| compound | space group | case | method | remark | result | lab value |
|---|---|---|---|---|---|---|
| monoclinic Cu$_3$V$_2$O$_{11}$ | C2/m, monoclinic | - | HSE06 | - | computed bandgap 1.51 eV | - |
| cubic RuMn$_4$W | F-43m, cubic | - | r2SCAN | - | closest Mn–Mn contact distance 2.36 Å; NN Mn–Ru separation 2.78 Å; NN W–Mn separation 2.78 Å | - |
| monoclinic Lu$_2$EuF$_8$ | C2/m, monoclinic | - | r2SCAN | - | electron band mass 0.60 m0 | - |
| tetragonal CuMgO₂ | I4₁/amd | - | r2SCAN | - | modulus of rigidity (G) 87.5 GPa; Young's modulus E 221 GPa; Poisson's ratio σ 0.26; ρ 5.12 g cm⁻³; bulk modulus 139 GPa; universal elastic anisotropy index 0.94 | - |
| orthorhombic Ca$_2$BiO$_6$As | Cmc2$_1$, orthorhombic | - | r2SCAN | - | hull distance 0.0 meV/atom; cohesive energy of the solid 4.94 eV/atom; ρ 5.20 g cm⁻³; SOC-corrected formation energy -2.263 eV/atom | - |
| rhombohedral VMg$_2$SbO$_6$ | R3, rhombohedral | 121Sb Mössbauer spectrum | r2SCAN | - | Sb isomer shift relative to InSb 7.64 mm/s; antimony nuclear quadrupole coupling e²Qq -0.12 mm/s; zz component of the Sb electric-field-gradient tensor in its principal axis system 0.28 ×10²¹ V/m²; Sb quadrupolar asymmetry parameter η$_Q$ 0.08 | - |
| monoclinic Sn$_2$SrI$_6$ | C2/m, monoclinic | - | r2SCAN+rVV10 | - | m*$_{DOS}$,h 3.9 m0; effective density of states for holes at T = 300 K 1.9e+20 cm⁻³; energy separation ΔE to the next valence band 0.01 eV | - |
| ZrNiRhCu | Pmmm | - | r2SCAN | - | plasma frequency 2.72 eV; √⟨v_F²⟩ 4.19 ×10⁵ m/s; product of electrical resistivity ρ and carrier mean free path λ 37.0 ×10⁻¹⁶ Ω m²; smallest intraband plasma frequency 2.58 eV; largest principal value of ω$_p$ 2.84 eV; ρ × λ (best axis) 35.0 ×10⁻¹⁶ Ω m² | - |
| rhombohedral SnSrTe$_2$ | R-3m, rhombohedral | - | r2SCAN+rVV10 | - | Sr root mean square displacement (1D RMSD) at 0 K 0.046 Å; Sn root mean square displacement (1D RMSD) at 0 K 0.049 Å; Te root mean square displacement (1D RMSD) at 0 K 0.042 Å | - |
| monoclinic NpU$_2$Rb$_3$Te$_6$ | C2/m, monoclinic | - | r2SCAN+rVV10 | - | enthalpy of formation -1.31 eV/atom | - |
| Ta | R-3m | - | r2SCAN+rVV10 | - | DOS near E$_F$ (about ±0.2 eV) 1.259 states/eV per atom; mean Fermi velocity ⟨v$_F$⟩ 3.857 10⁵ m/s | - |
| CdSnSbP | Cc | interstitial H, in the growth that favours it most | r2SCAN+rVV10 with HSE06 band edges | - | defect formation energy at mid-gap 1.23 eV | - |
| rhombohedral BiSb$_3$Te$_6$ | R3m, rhombohedral | - | optB86b-vdW | - | enthalpy of formation -0.14 eV/atom | - |
| Sm3AuO6 | P-1 | - | r2SCANh, of the electrons alone, at long wavelengths | - | birefringence Δn 0.277; index of refraction (n) 2.117 | - |
| tetragonal HgCs$_2$S$_2$ | I4/mmm, tetragonal | - | r2SCAN | - | enthalpy of formation -1.03 eV/atom | - |
| rhombohedral Sn$_2$Cu$_2$Mg$_2$Ca | R-3m, rhombohedral | - | r2SCAN | - | NN Cu–Sn separation 2.62 Å; NN Mg–Cu separation 2.79 Å; NN Ca–Sn separation 3.29 Å | - |
| monoclinic Sn$_5$Se$_7$ | C2/m, monoclinic | neutral Sn vacancy (V$_{Sn}$), 4i, frac. coords. 0.33 0 0.18, μ_Sn at the Sn-rich limit | r2SCAN+rVV10 | - | ΔE$_f$ without atomic relaxation 1.53 eV | - |
| tetragonal MoTa$_2$Ti | P4/mmm, tetragonal | - | r2SCAN | - | spectral width of the hyperbolic regime 0.00 eV; mean imaginary part of the interband dielectric function from 800 to 2500 nm 45 | - |
| W3Se2S4 | P3m1 | (0001) surface, ending in Se over W, Se and S, from the bulk band edges | HSE06 | - | E$_{vac}$ − E$_{CBM}$ 3.98 eV | - |
| rhombohedral RuSn$_2$TiBa$_4$O$_{12}$ | R-3m, rhombohedral | - | HSEsol | - | magnetic moment 0.10 μB/atom | - |
| monoclinic AlScLa$_2$O$_6$ | P2$_1$/c, monoclinic | substitutional Zr on the Sc site (Zr$_{Sc}$) | r2SCAN with HSE06 band edges | further charges may be stable | unpaired-spin count for q = +1 0.00; unpaired-spin count for q = 0 1 | - |
| tetragonal Rh$_2$MoW | I4/mmm, tetragonal | - | r2SCAN | - | lattice parameter a 3.864 Å; unit-cell edge length c 7.797 Å; ρ 13.85 g cm⁻³; average nearest-neighbour interatomic distance 2.733 Å | - |
| tetragonal Mn$_5$Cr$_4$V | P4/mmm, tetragonal | - | r2SCAN | - | elastic constant C$_{11}$ 153 GPa; elastic constant C$_{12}$ 57.2 GPa; elastic constant C$_{13}$ 47.9 GPa; elastic constant C$_{33}$ 189 GPa; elastic constant C$_{44}$ 87.4 GPa; elastic constant C$_{66}$ 89.2 GPa | - |
| monoclinic RuRb$_4$O$_5$ | C2, monoclinic | - | r2SCAN | - | enthalpy of formation -1.44 eV/atom | - |
| In3AlAs4 | P3m1 | - | HSE06 | - | enthalpy of formation -0.40 eV/atom | - |
| orthorhombic Na$_2$IO$_4$H | Pmn2$_1$, orthorhombic | - | r2SCAN | - | electron occupation of the 1s subshell per hydrogen atom 0.3; hydrogen 1s band centre (filled states only, valence band top at zero) -4.27 eV; electron occupation of the 5p subshell per iodine atom 2.3; iodine 5p band centre (filled states only, valence band top at zero) -5.05 eV; electron occupation of the 2p subshell per oxygen atom 5.0; oxygen 2p band centre (filled states only, valence band top at zero) -2.11 eV | - |
| monoclinic TiFrI$_3$ | C2/m, monoclinic | - | r2SCAN+U+rVV10 shifted to the HSE06 gap | - | computed blueshift of the absorption onset from the bandgap 0.20 eV; lowest photon energy with direct absorption coefficient α$_{dir}$ ≥ 10 μm⁻¹ 4.30 eV; direct optical absorption coefficient α at λ = 589 nm 0.00 per μm; theoretical maximum power conversion efficiency of a 0.5 μm thick solar cell from direct absorption 11.5 % | - |
| monoclinic Y$_4$AsTe$_2$Se | P2/m, monoclinic | - | r2SCAN+rVV10 | - | enthalpy of formation -1.80 eV/atom | - |
| trigonal TiVSi$_2$C$_4$ | P3m1, trigonal | - | r2SCAN | - | min. optical phonon freq. at Γ (imag. as negative) 102.1 cm⁻¹ | - |
| alpha-FeP$_4$ | - | r²SCAN-relaxed geometry | HSE06 | - | computed bandgap 2.04 eV | band gap 0.32 eV (monoclinic, 300 K, thermal gap, twice the resistivity activation energy, resistivity vs temperature) |
| tetragonal ZnV$_4$ | I4/mmm, tetragonal | - | r2SCAN | - | λ$_{dip}$ (reflectance) 450 nm; minimum reflectance of the dip 49 % | - |
| molybdenum disilicide/gallium nitride (10-10) stack | - | - | r2SCAN | - | interface energy 2.36 J/m^2 | - |